| Crystal | Space group | Case | Functional | Remark | Result |
|---|---|---|---|---|---|
| MgHg3S4 | P-43m | holes | HSE06 + spin-orbit coupling | - | thermoelectric power at 900 K and a carrier density of 1e+18 cm⁻³ 751 uV/K; thermoelectric power at 900 K and a carrier density of 1e+19 cm⁻³ 554 uV/K; thermoelectric power at 900 K and a carrier density of 1e+20 cm⁻³ 356 uV/K; thermoelectric power at 900 K and a carrier density of 1e+21 cm⁻³ 169 uV/K |
| Hg3TeSe2 | Cc | holes | HSE06 + spin-orbit coupling | - | thermoelectric power at 900 K and a carrier density of 1e+18 cm⁻³ -50 uV/K; thermoelectric power at 900 K and a carrier density of 1e+19 cm⁻³ -3 uV/K; thermoelectric power at 900 K and a carrier density of 1e+20 cm⁻³ 181 uV/K; thermoelectric power at 900 K and a carrier density of 1e+21 cm⁻³ 79 uV/K |
| As2Se2S | C2/m, No. 12 | electrons in the conduction band | r2SCAN + spin-orbit coupling | The undoped crystal's own electrons and holes change the coefficient by 10 μV/K or more up to 10¹⁸ per cm³ at 900 K, and the second set's often at heavier doping and lower temperature too. Those values hang on the gap, and on giving electrons and holes the same relaxation time. r2SCAN usually makes a gap too narrow. HSE06 gives these bands a gap of 1.18 eV | thermoelectric power at 900 K and a carrier density of 1e+18 cm⁻³ -483 uV/K; thermoelectric power at 900 K and a carrier density of 1e+19 cm⁻³ -371 uV/K; thermoelectric power at 900 K and a carrier density of 1e+20 cm⁻³ -193 uV/K; thermoelectric power at 900 K and a carrier density of 1e+21 cm⁻³ -79 uV/K |
| InGa3N4 | Cm | holes | r2SCAN + spin-orbit coupling | - | thermoelectric power at 900 K and a carrier density of 1e+18 cm⁻³ 750 uV/K; thermoelectric power at 900 K and a carrier density of 1e+19 cm⁻³ 553 uV/K; thermoelectric power at 900 K and a carrier density of 1e+20 cm⁻³ 359 uV/K; thermoelectric power at 900 K and a carrier density of 1e+21 cm⁻³ 188 uV/K |
| HgAgSbSe2 | P21/m, No. 11 | electrons in the conduction band | HSE06 + spin-orbit coupling | - | thermoelectric power at 900 K and a carrier density of 1e+18 cm⁻³ -91 uV/K; thermoelectric power at 900 K and a carrier density of 1e+19 cm⁻³ -209 uV/K; thermoelectric power at 900 K and a carrier density of 1e+20 cm⁻³ -306 uV/K; thermoelectric power at 900 K and a carrier density of 1e+21 cm⁻³ -117 uV/K |
| Ca3MoO6 | C2/m | holes | r2SCAN + spin-orbit coupling | The holes are so heavy that they may hop rather than move in bands, which the calculation assumes | thermoelectric power at 900 K and a carrier density of 1e+18 cm⁻³ 896 uV/K; thermoelectric power at 900 K and a carrier density of 1e+19 cm⁻³ 698 uV/K; thermoelectric power at 900 K and a carrier density of 1e+20 cm⁻³ 500 uV/K; thermoelectric power at 900 K and a carrier density of 1e+21 cm⁻³ 301 uV/K |
| CdCu2GeTe2Se2 | C2, No. 5 | holes | r2SCAN + spin-orbit coupling | The undoped crystal's own electrons and holes change the coefficient by 10 μV/K or more up to 10¹⁸ per cm³ at 300 K, up to 10¹⁹ at 600 K and up to 10²⁰ at 900 K, and the second set's often at heavier doping and lower temperature too. Those values, of which some even have their sign reversed, hang on the gap, and on giving electrons and holes the same relaxation time. r2SCAN usually makes a gap too narrow. HSE06 gives these bands a gap of 0.69 eV | thermoelectric power at 900 K and a carrier density of 1e+18 cm⁻³ -87 uV/K; thermoelectric power at 900 K and a carrier density of 1e+19 cm⁻³ -2 uV/K; thermoelectric power at 900 K and a carrier density of 1e+20 cm⁻³ 235 uV/K; thermoelectric power at 900 K and a carrier density of 1e+21 cm⁻³ 129 uV/K |
| CdC2O4·3H2O | P-1, No. 2 | electrons in the conduction band | HSE06 + spin-orbit coupling | The electrons are so heavy that they may hop rather than move in bands, which the calculation assumes | thermoelectric power at 900 K and a carrier density of 1e+18 cm⁻³ -802 uV/K; thermoelectric power at 900 K and a carrier density of 1e+19 cm⁻³ -604 uV/K; thermoelectric power at 900 K and a carrier density of 1e+20 cm⁻³ -405 uV/K; thermoelectric power at 900 K and a carrier density of 1e+21 cm⁻³ -203 uV/K |
| 2H-germanium | - | electrons in the conduction band | r2SCAN + spin-orbit coupling | The undoped crystal's own electrons and holes change the coefficient by 10 μV/K or more up to 10¹⁸ per cm³ at 300 K, up to 10¹⁹ at 600 K and up to 10¹⁹ at 900 K, and the second set's often at heavier doping and lower temperature too. Those values hang on the gap, and on giving electrons and holes the same relaxation time. r2SCAN can close a real gap. HSE06 gives these bands a gap of 0.29 eV | thermoelectric power at 900 K and a carrier density of 1e+18 cm⁻³ -146 uV/K; thermoelectric power at 900 K and a carrier density of 1e+19 cm⁻³ -182 uV/K; thermoelectric power at 900 K and a carrier density of 1e+20 cm⁻³ -214 uV/K; thermoelectric power at 900 K and a carrier density of 1e+21 cm⁻³ -112 uV/K |
| SrAl2Ge2O8 | P-3 | holes | HSE06 + spin-orbit coupling | The holes are so heavy that they may hop rather than move in bands, which the calculation assumes | thermoelectric power at 900 K and a carrier density of 1e+18 cm⁻³ 866 uV/K; thermoelectric power at 900 K and a carrier density of 1e+19 cm⁻³ 668 uV/K; thermoelectric power at 900 K and a carrier density of 1e+20 cm⁻³ 470 uV/K; thermoelectric power at 900 K and a carrier density of 1e+21 cm⁻³ 274 uV/K |
| Zn2Na2O3 | P21/c, No. 14 | electrons in the conduction band | HSE06 + spin-orbit coupling | - | thermoelectric power at 900 K and a carrier density of 1e+18 cm⁻³ -488 uV/K; thermoelectric power at 900 K and a carrier density of 1e+19 cm⁻³ -293 uV/K; thermoelectric power at 900 K and a carrier density of 1e+20 cm⁻³ -122 uV/K |
| orthorhombic silver tantalate | - | electrons in the conduction band | HSE06 + spin-orbit coupling | - | thermoelectric power at 900 K and a carrier density of 1e+18 cm⁻³ -717 uV/K; thermoelectric power at 900 K and a carrier density of 1e+19 cm⁻³ -519 uV/K; thermoelectric power at 900 K and a carrier density of 1e+20 cm⁻³ -324 uV/K; thermoelectric power at 900 K and a carrier density of 1e+21 cm⁻³ -143 uV/K |